PBEsol+DMFT gives VPSe (space group Immm) (on the lattice of NbPSe) a γ of 8.697 mJ/(mol K²).